According to DFT-r2SCAN, Mn$_3$GeN [Cmcm] has a nearest neighbours (Mn–N) of 1.95 Å and a nearest neighbours (Mn–Ge) of 2.57 Å.